Simulation summary

formula, space group, theory, "dimensionless figure of merit at 600 K, optimized over hole concentration, with the phonon thermal conductivity scaled from 300 K"
RbKTe, P4/nmm, "derived from AMSET without the carriers' screening of phonons (r2SCAN's bands fitted to HSE06's, with spin-orbit coupling), and from the phonons' Boltzmann equation (r2SCAN+rVV10)", 0.142